Computed values

| Formula | Symmetry | Case | Functional | Remark | Result |
|---|---|---|---|---|---|
| kieserite-type MgSeO4·H2O | C2/c | holes | HSE06+SOC | - | Seebeck coefficient (1e+18 cm⁻³ doping, 600 K) 768 uV/K; Seebeck coefficient (1e+19 cm⁻³ doping, 600 K) 570 uV/K; Seebeck coefficient (1e+20 cm⁻³ doping, 600 K) 373 uV/K; Seebeck coefficient (1e+21 cm⁻³ doping, 600 K) 191 uV/K |
| LiIn(CO3)2 | R-3 | - | r2SCAN | - | volume per atom 9.9 Å³ per atom |
| Cd3GeBr8 | R-3m | - | r2SCAN+rVV10 | - | shortest Cd–Br bond length 2.78 Å; shortest Ge–Br bond length 2.81 Å |
| Y2Ir2Ag | #71 | - | r2SCAN | - | interband imaginary permittivity ε″ at 0.5 eV 42; interband imaginary permittivity ε″ at 0.75 eV 29; interband imaginary permittivity ε″ at 1 eV 21; interband imaginary permittivity ε″ at 1.25 eV 24; interband imaginary permittivity ε″ at 1.5 eV 19; interband imaginary permittivity ε″ at 2 eV 16 |
| BaHf4N6 | #63 | neutral nitrogen vacancy, N-rich | r2SCAN | - | formation energy E_f 1.37 eV |
| RhCu2Au | P4/mmm | - | r2SCAN | - | C_abs/V of a small sphere in water (400–700 nm) 16 μm²/μm³; C_abs/V of a small sphere in water (700–1350 nm) 3.8 μm²/μm³ |
| Sr4Au3Sn | #25 | - | r2SCAN | - | volume per atom 30.8 Å³ per atom |
| Fm-3m HfB12(111) on P63mc BeO(10-10) | - | - | r2SCAN+rVV10 | - | minimum distance across the interface d_min 1.60 Å; dipole-induced potential shift at the interface 2.58 eV |
| AlGaN2(000-1) contacted by NbS | - | - | r2SCAN with HSE06 band edges | this method failed its lab check | Ec − EF at the interface 1.97 eV; EF − Ev at the interface 2.21 eV |
| TaPtTe5 | #63 | - | r2SCAN+SOC | The undoped crystal's own electrons and holes change the coefficient by 10 μV/K or more up to 10²¹ per cm³ at 300 K, up to 10²¹ at 600 K and up to 10²¹ at 900 K, and the second set's often at heavier doping and lower temperature too. Those values, of which some even have their sign reversed, hang on the overlap, and on giving electrons and holes the same relaxation time. r2SCAN can close a real gap | intrinsic electrical conductivity in the a direction divided by the relaxation time at 300 K 290 ×10¹⁸ per Ω m s; intrinsic electrical conductivity in the a direction divided by the relaxation time at 600 K 280 ×10¹⁸ per Ω m s; intrinsic electrical conductivity in the a direction divided by the relaxation time at 900 K 270 ×10¹⁸ per Ω m s; undoped electrical conductivity over relaxation time along the b axis at 300 K 14 ×10¹⁸ per Ω m s; undoped electrical conductivity over relaxation time along the b axis at 600 K 15 ×10¹⁸ per Ω m s; undoped electrical conductivity over relaxation time along the b axis at 900 K 15 ×10¹⁸ per Ω m s |
| NaAlHfSe4 | #12 | - | HSE06 | - | computed minimum direct band gap 1.56 eV; computed band gap with SOC 1.51 eV |
| Y2AgZn3 | #69 | - | r2SCAN | - | free-carrier plasma frequency 4.51 eV; Fermi-surface rms average of vF 4.93 ×10⁵ m/s; ρλ 13.2 ×10⁻¹⁶ Ω m²; minimum plasma frequency 4.01 eV; maximum plasma energy ħω_p 5.13 eV; figure of merit ρλ along the optimal transport axis 9.48 ×10⁻¹⁶ Ω m² |